DFT results

tetragonal Sc₂Ti₂CSb₂ (I4/mmm, No. 139) by r2SCAN meta-GGA -> energy above hull 52 meV/atom, cohesive energy 5.23 eV/atom, states at Fermi level 0.55 per eV per atom, unenhanced Sommerfeld coefficient 9.10 mJ/(mol K²), density 5.58 g/cm³, formation energy with spin-orbit coupling -0.925 eV/atom
MnSn2I6 (P-31m) by r2SCAN+U+rVV10 -> vibrational entropy (50 K) 116.1 J/(mol K), vibrational entropy (100 K) 239.4 J/(mol K), vibrational entropy (200 K) 385.2 J/(mol K), vibrational entropy (298 K) 473.4 J/(mol K), vibrational entropy (600 K) 629.1 J/(mol K), vibrational entropy (1000 K) 743.4 J/(mol K)
NiIrO4 (Cmmm) by r2SCAN+U -> energy above hull 0.0 meV/atom, states at Fermi level 0.25 per eV per atom, unenhanced Sommerfeld coefficient 3.54 mJ/(mol K²), density 8.41 g/cm³, formation energy with spin-orbit coupling -1.025 eV/atom
B19 WIr (Pmma, No. 51) by a learned potential, quasi-harmonic to first order, at constant pressure, without any electrons' part, on a structure that the potential relaxed and DFT didn't -> heat capacity at constant pressure at 300 K by a learned potential 48.2 J/(mol K)
MgSnP2 (I-42d) by r2SCAN meta-GGA -> vibrational entropy (50 K) 11.6 J/(mol K), vibrational entropy (100 K) 34.4 J/(mol K), vibrational entropy (200 K) 78.0 J/(mol K), vibrational entropy (298 K) 111.2 J/(mol K), vibrational entropy (600 K) 176.4 J/(mol K), vibrational entropy (1000 K) 226.4 J/(mol K)
orthorhombic CaPd₂Sb (Pnma, No. 62) by r2SCAN meta-GGA -> energy above hull 0.0 meV/atom, cohesive energy 4.04 eV/atom, states at Fermi level 0.30 per eV per atom, unenhanced Sommerfeld coefficient 2.84 mJ/(mol K²), density 7.39 g/cm³, formation energy with spin-orbit coupling -0.829 eV/atom
monoclinic Co₂AlGe₂ (C2/m, No. 12) by PBEsol+DMFT -> electronic heat capacity coefficient γ 4.735 mJ/(mol K²)
tetragonal Hf₂Ir₅Be₂Al (P4/mbm, No. 127) by r2SCAN, quasi-harmonic to first order, at constant pressure, with the electrons' part, if any -> heat capacity at constant pressure at 300 K by r2SCAN 220 J/(mol K)
rhombohedral GaAlSb₂ (R3m, No. 160) by PET-OMAD-S (machine-learned potential) -> lowest optical phonon at the zone centre (negative if imaginary) 37.96 cm⁻¹, mean linear thermal expansion coefficient at 300 K 3.736 10⁻⁶/K, thermal expansion coefficient across the c axis at 300 K 9.672 10⁻⁶/K, thermal expansion coefficient along the c axis at 300 K -8.135 10⁻⁶/K, mean Grüneisen parameter at 300 K 0.392, heat capacity at constant pressure at 300 K 93.68 J/(mol K)
orthorhombic Cr₅Rh₆Pd (Immm, No. 71) by r2SCAN meta-GGA -> cohesive energy 4.65 eV/atom, states at Fermi level 0.75 per eV per atom, unenhanced Sommerfeld coefficient 21.2 mJ/(mol K²), density 9.94 g/cm³
CaPtFeSi2 (I-4m2) by PBEsol+DMFT -> electronic heat capacity coefficient γ 6.405 mJ/(mol K²)
CuSn co-doped with Pd (1 of 10 Cu sites) and Zn (5 of 10 Sn sites) by r2SCAN meta-GGA (remark: it fails the test of stability) -> volume change on forming from the elements -5.55 %, heat of formation -0.0326 eV/atom, energy above competing phases 0.099 eV/atom